DFT results

Cs2Mg2S3 (C2/m) was studied in r2SCAN+rVV10, where its occupation n_5p per Cs atom equals 6.0, its occupied Cs 5p band center relative to the valence band maximum equals -8.12 eV, its occupation n_3p per S atom equals 5.4 and its occupied S 3p band center relative to the valence band maximum equals -1.62 eV. Ga4Al2O9 (P-3c1) was studied in DFT-HSE06, where its BTE-calculated κ<sub>latt</sub> in the direction of easiest heat flow at 300 K (DFT-HSE06) equals 14.34 W/mK. Within DFT-r2SCAN, CsNaTiO<sub>3</sub> (Cmcm) is found to have a minimum Ti–O interatomic distance of 1.75 Å, a minimum Na–O interatomic distance of 2.38 Å and a minimum Cs–O interatomic distance of 2.90 Å. Li<sub>5</sub>NiCl<sub>8</sub> (Cmmm) was studied in r2SCAN+U, where its atomic volume equals 18.8 Å^3/atom. Ca<sub>2</sub>SnSe<sub>3</sub> (P-3m1) was studied in r2SCAN+rVV10, where its minimum Ca–Se interatomic distance equals 2.96 Å and its minimum Sn–Se interatomic distance equals 3.02 Å. Within DFT-PBEsol, intermetallic Co4IrNiAl6 (P4mm) is found to have an atomic volume of 11.7 Å^3/atom. Within r2SCAN+U and HSE06, Mn3B7O13I (F-43c) is found to have a band center of the strongest IR absorption of 948 1/cm, an integrated molar absorption coefficient of the strongest IR band of 10835 km/mol, a ΣI_IR of 22466 km/mol and a highest longitudinal-optic (LO) polar mode frequency of 1223 1/cm. Within DFT-r2SCAN, Ca2AgN (calcium silver nitride) (R3m) is found to have an intraband plasma frequency of 1.37 eV, an rms electron group velocity at E<sub>F</sub> of 3.90 ×10⁵ m/s, a ρ<sub>0</sub> × λ of 113 ×10⁻¹⁶ Ω m², a min. plasma freq. of 1.08 eV, a maximum plasma frequency of 1.49 eV and a ρλ along the most favorable axis of 89.2 ×10⁻¹⁶ Ω m². C<sub>6</sub>H<sub>6</sub>N<sub>4</sub>O<sub>2</sub> (P-1) was studied in r2SCAN+rVV10, where its elastic stiffness C44 equals 14.1 GPa, its elastic stiffness C55 equals 23.2 GPa, its elastic stiffness C66 equals 11.7 GPa, its elastic stiffness C14 equals 7.7 GPa, its elastic stiffness C15 equals 16.9 GPa and its elastic stiffness C16 equals 6.5 GPa. Within DFT-r2SCAN, GdBi<sub>2</sub>AuO<sub>6</sub> (P2/m) (temp. 300 K) is found to have a lattice contribution to the thermal conductivity along a within one grain of size 100 nm of 3.4 W/mK, a single-grain lattice thermal conductivity κ<sub>l</sub> (b axis, 100 nm grain) of 3.8 W/mK and a lattice thermal conductivity along the c axis within a single 100 nm grain of 3.7 W/mK. BaPtIrSi<sub>2</sub> (I-4m2) was studied in DFT-r2SCAN, where its density of states within about 0.2 eV of the Fermi energy equals 0.365 states/eV per atom. Within DFT-HSE06, Ga5As5H5IBr4 (Cm) is found to have a computed bandgap of 1.56 eV. Within DFT-r2SCAN, FeSi-type ReSi is found to have an intraband plasma frequency of 3.65 eV, an rms electron group velocity at E<sub>F</sub> of 3.34 ×10⁵ m/s and a ρ<sub>0</sub> × λ of 13.2 ×10⁻¹⁶ Ω m². Within r2SCAN+rVV10 shifted to the HSE06 gap, Rb<sub>3</sub>CeY<sub>3</sub>Se<sub>8</sub> (R-3m) is found to have a n(0) of 2.26, an electronic dielectric constant of 5.09, a n at 589 nm of 2.49, a long-wavelength birefringence of 0.187, a Δn at 589 nm of 0.345 and a direct absorption onset at α = 1 μm⁻¹ of 2.40 eV. Within r2SCAN+U+rVV10, Hg3VS2F6 (C2/m) is found to have a local magnetic moment on V of 0.77 μB. Within r2SCAN+rVV10, the (100) surface of PtB2S4O16 (P-1) (ending in O over SO2) is found to have a surface formation energy of 0.12 J m-2. Sn<sub>3</sub>SeTe<sub>2</sub> (P-3m1) (at the lattice parameters of Ge<sub>3</sub>SeTe<sub>2</sub>) was studied in CHGNet 0.3.0 (machine-learned potential), where its lowest zone-center optical phonon frequency (negative if imaginary) equals 48.49 1/cm. Rb<sub>3</sub>RuO<sub>5</sub> (P3<sub>1</sub>21) was studied in r2SCAN shifted to the HSE06 gap, where its computed absorption onset relative to the band gap equals 0.00 eV, its direct absorption onset at α = 10 μm⁻¹ equals 1.72 eV, its α<sub>dir</sub>(589 nm) equals 2.1 per μm and its photovoltaic efficiency limit of a 0.5 μm film from direct optical transitions equals 20.9 %. Within DFT-r2SCAN, Hf(CN<sub>2</sub>)<sub>2</sub> (Pbcn) is found to have a frequency of the highest phonon mode of 2312 1/cm, an average phonon frequency of 606 1/cm, a Debye temperature from the mean phonon frequency of 1163 K, a widest phononic band gap of 679 1/cm, a zero-point energy of 112.8 meV per atom and a specific heat at constant volume at 298 K of 0.433 J g⁻¹ K⁻¹. The point defect Sn<sub>Ta</sub> in double perovskite Sr<sub>2</sub>AlTaO<sub>6</sub> (1-in-4 replacement) was studied in DFT-HSE06 (remark: doubtful: the moment doesn't fit the electron count, so bands are partly filled on this k-mesh), where its computed largest eigenvalue gap in the neighborhood of the Fermi level equals 4.941 eV, its computed energy of the lowest unoccupied state relative to the highest occupied state equals 0.000 eV, its net magnetic moment of the simulation cell (spin only) equals 0.500 μB and its largest atomic spin magnetic moment equals 0.066 μB. Within HSE06 + SOC, electrons in Lu2O3 (Ia-3) is found to have a thermoelectric power at 600 K and a carrier density of 1e+18 cm⁻³ of -475 μV/K, a thermoelectric power at 600 K and a carrier density of 1e+19 cm⁻³ of -280 μV/K and a thermoelectric power at 600 K and a carrier density of 1e+20 cm⁻³ of -111 μV/K. C<sub>18</sub>H<sub>20</sub>CdN<sub>6</sub>O<sub>8</sub> (P-1) was studied in r2SCAN+rVV10, where its minimum O–H interatomic distance equals 0.98 Å, its minimum C–H interatomic distance equals 1.08 Å, its minimum C–O interatomic distance equals 1.26 Å, its minimum C–N interatomic distance equals 1.31 Å, its NN C–C separation equals 1.38 Å and its minimum Cd–O interatomic distance equals 2.32 Å. Ca<sub>2</sub>Bi<sub>2</sub>Se<sub>5</sub> (P-3m1) (temp. 600 K) was studied in r2SCAN+rVV10, where its cubic anharmonicity of the forces at classical thermal amplitudes as a percentage of the harmonic term equals 28, its 100 × τ<sub>4ph</sub>⁻¹/τ<sub>total</sub>⁻¹ for heat-carrying modes equals 12 and its coherences' conductivity κ<sub>C</sub> as a percentage of total lattice thermal conductivity equals 16. Within DFT-r2SCAN, the (01-15) surface of Pb2ZrTiO6 (R3m) is found to have a surface formation energy of 1.07 J m-2. P-3m1 NiTe2(0001) on P42/mnm MgSb2O6(001) was studied in r2SCAN+rVV10 with HSE06 band edges (remark: this method failed a lab check: a barrier's change between two metals on one substrate), where its barrier height Φ<sub>Bn</sub> equals 0.987 eV and its barrier height Φ<sub>Bp</sub> equals 2.29 eV. Hf<sub>4</sub>N<sub>5</sub> (I4/m) (spin-orbit: if heavy) was studied in the Boltzmann equation for a metal (on r2SCAN's electron-phonon coupling, with PBEsol's spin-orbit correction), where its electron-phonon resistivity ρ<sub>e</sub>-ph at T = 300 K equals 59.37 μΩ cm, its minimum over directions of the phonon-limited resistivity ρ at 300 K (r2SCAN, with SOC correction if any) equals 47.59 μΩ cm, its resistivity anisotropy ρ<sub>max</sub>/ρ<sub>min</sub> (r2SCAN, with any spin-orbit correction) equals 1.42, its electron MFP at 300 K (r²SCAN, incl. SOC correction if any) equals 4.5 nm, its τ<sub>Drude</sub> (300 K, r2SCAN, SOC-corrected where applicable) equals 6.0 fs and its r2SCAN square-wire resistivity ρ (w = 8 nm, T = 300 K, any SOC correction included) equals 68.6 μΩ cm. MoFeAs<sub>2</sub> (Pmc2<sub>1</sub>) was studied in DFT-r2SCAN, where its occupation n_4p per As atom equals 3.5 and its occupied As 4p band center relative to the Fermi level equals -4.41 eV. Hf8Rh2AgAu (I4/mmm) (-3% biaxial strain in the (110) plane, other dimensions held) was studied in r2SCAN+SOC, where its density of states within about 0.4 eV of the Fermi energy equals 0.536 states/eV per atom. Within r2SCAN+rVV10, InGeTe<sub>3</sub> (P-31m) is found to have a r2SCAN Boltzmann-transport lattice thermal conductivity κ<sub>l</sub> along the best-conducting direction at 300 K of 2.24 W/mK. Measurements on FePO4 (trigonal, P3121) find a Curie-Weiss temperature of -60 K. Within r2SCAN+U, FePO<sub>4</sub> (Pbca) is found to have a Θ<sub>CW</sub> of -90 K. Within DFT-r2SCAN, CaTiN2 (Pmmn) (at 600 K) is found to have an upper cut-off frequency enclosing 50% of the integrated spectral thermal conductivity κ(ω) for 100 nm grains of 204 1/cm and an upper cut-off frequency enclosing 90% of the integrated spectral thermal conductivity κ(ω) for 100 nm grains of 595 1/cm. The (0001) surface of ThHf8Se18 (R-3m) was studied in r2SCAN+rVV10, where its surface ionization potential equals 6.08 eV.